Calculated properties

Compound  Space group  Case  Functional  Result
Ba3SeTe2  Immm  n-type conduction  r2SCAN + SOC  peak τ-scaled power factor σS²/τ at 300 K 10 ×10¹⁰ W/(m K² s); peak τ-scaled power factor σS²/τ at 600 K 27 ×10¹⁰ W/(m K² s); peak τ-scaled power factor σS²/τ at 900 K 47 ×10¹⁰ W/(m K² s)
(CH3F)2(Cl2)  P2_1/c  -  rev-vdW-DF2  net spin moment 0.00 Bohr magnetons per atom
LiNbO3 (11−20) (lithium niobate type) with an Ir (111) overlayer  -  -  r2SCAN+rVV10 with HSE06 band edges  electron barrier height 1.41 eV
irarsite (AsIrS)  P2_13  n-type conduction  r2SCAN + SOC  S (600 K, doping 1e+18 cm⁻³) -573 uV/K; S (600 K, doping 1e+19 cm⁻³) -378 uV/K; S (600 K, doping 1e+20 cm⁻³) -212 uV/K; S (600 K, doping 1e+21 cm⁻³) -154 uV/K
As4CdGeIn2  I-42m  -  r²SCAN  Eg (r2SCAN, no SOC) 0.16 eV
C8H26O4Pt2  P-1  -  r2SCAN+rVV10  effective mass of electrons (14° from the normal to the a–c plane) 1.7 m_e; effective mass of electrons at an angle of 13° to the crystallographic a axis 3.0 m_e; effective electron mass at 21° to the c direction 7.6 m_e
Li4MnFeO6  C2  -  HSE06  largest unsigned sphere-projected magnetic moment among iron sites 3.33 μ_B; largest unsigned sphere-projected magnetic moment among manganese sites 2.60 μ_B
Br2ClI3Li6  P1  -  r²SCAN  crystal density 3.061 g/cc; mean NN distance 2.527 Å; lattice parameter a 7.406 Å; b 7.419 Å; c 7.438 Å; mean bond length at the I site for 4-fold coordination 2.760 Å
CuFLaP  P4/nmm  -  r²SCAN  average Bader charge of La 1.90 e; average Bader charge of Cu 0.18 e; average Bader charge of P -1.25 e; average Bader charge of F -0.83 e
AgAu2Zr  Pmmn  -  r²SCAN  electronic density of states N(EF) with SO coupling 0.46 per eV per atom
C13H18O3  P2_1  -  r2SCAN+rVV10  energy above hull (E_hull) 161 meV/atom; crystal binding energy relative to isolated atoms 4.67 eV atom⁻¹; crystal density 1.34 g/cc
STeV  I2_12_12_1  on the lattice of SnSTe  HSE06  maximum local spin moment 1.546 μ_B